DFT results

crystal; symmetry; theory; cell volume per atom [Å^3/atom]
Ca2Fe2N3; C2/m; DFT-r2SCAN; 13.2
PbLu2O4; Cmcm; DFT-r2SCAN; 14.5